Computed values

tetragonal Sr2Pt3CuGa4 [P-4m2, #115] / r2SCAN / colour CIELAB (L*) 83 / colour CIELAB (a*) 1 / colour CIELAB (b*) 3 / colour CIELAB (C*) 3
hexagonal Zr3Ni4Si2 [P-62m, #189] / r2SCAN / colour CIELAB (L*) 81 / colour CIELAB (a*) -4 / colour CIELAB (b*) 12 / colour CIELAB (C*) 13
orthorhombic V3AlB4 [Pmmm, #47] / r2SCAN / colour CIELAB (L*) 77 / colour CIELAB (a*) -3 / colour CIELAB (b*) 3 / colour CIELAB (C*) 4
ZrTaMo [Imma] / r2SCAN / colour CIELAB (L*) 83 / colour CIELAB (a*) -1 / colour CIELAB (b*) 1 / colour CIELAB (C*) 2
Ta3VB8 [P6/mmm] / r2SCAN / colour CIELAB (L*) 86 / colour CIELAB (a*) 0.00 / colour CIELAB (b*) 7 / colour CIELAB (C*) 7
orthorhombic Ta3PtN [Cmcm, #63] / r2SCAN / colour CIELAB (L*) 80 / colour CIELAB (a*) -1 / colour CIELAB (b*) 1 / colour CIELAB (C*) 2
HfAu3 [Pmmn] / r2SCAN / colour CIELAB (L*) 76 / colour CIELAB (a*) 1 / colour CIELAB (b*) 4 / colour CIELAB (C*) 4
monoclinic Sr2LaNi4Ga2 [C2/m, #12] / r2SCAN / colour CIELAB (L*) 78 / colour CIELAB (a*) 1 / colour CIELAB (b*) 1 / colour CIELAB (C*) 2